HSE06 predicts that ordered As2Te2.5Se0.5 (space group Cm, No. 8) has a calculated VBM–CBM gap of 0.5 eV. PBEsol gives CGe (space group R-3m, No. 166) (-1% biaxial strain in the (0001) plane) a calculated VBM–CBM gap of 0.3 eV. HSE06 predicts that Al2O3 (space group C2/m, No. 12) has a calculated VBM–CBM gap of 6.5 eV. When Al2O3 (phase not stated) is measured, the band gap is 9.1 eV (single crystal, from linear temperature dependence to 0 K, VUV reflectance). HSE06 predicts that CeCrHN2 (space group P4/mmm, No. 123) has a calculated VBM–CBM gap of 1.4 eV. PBEsol+D3(BJ) gives SSeTeZn3 (space group Cm, No. 8) (+3.38% shear strain between [001] and [010]) a calculated VBM–CBM gap of 1.0 eV. HSE06 predicts that AlSSi (space group Cmcm, No. 63) has a calculated VBM–CBM gap of 1.3 eV. QSGW gives PdSSe (space group P212121, No. 19) a calculated VBM–CBM gap of 0.6 eV. As measured, PdSSe (PdS2 type) has a band gap of 0.65 eV. HSEsol predicts that AlPSZn (space group R3m, No. 160) has a calculated VBM–CBM gap of 2.9 eV. PBEsol gives rhombohedral perovskite CuLaO3 (-2.4% uniaxial strain along [0001]) a calculated VBM–CBM gap of 0.0 eV. HSE06 gives F8Ga2KRb (space group I-4, No. 82) a calculated VBM–CBM gap of 8.2 eV. HSE06 predicts that Ca2IrNiO6 (space group P21/c, No. 14) has a calculated VBM–CBM gap of 1.9 eV. PBEsol+D3 gives a (010)-oriented film of Ag2AlF5 (about 14 Å thick (on the ordered crystal's own axes), with H for the outermost F) a calculated VBM–CBM gap of 1.1 eV. r2SCAN+rVV10 gives a (11-20)-oriented SSc2Si surface (space group R-3m, No. 166) (9.2 Å film) a calculated VBM–CBM gap of 0.0 eV. r2SCANh gives KCo2Se3 (space group Cmcm) a calculated VBM–CBM gap of 0.0 eV. B3PW91 predicts that AgLiO4Sr2 (space group P4/mmm, No. 123) has a calculated VBM–CBM gap of 2.5 eV. HSE06 predicts that Ag4SSe3Sn2Te2 (space group P1, No. 1) has a calculated VBM–CBM gap of 0.9 eV.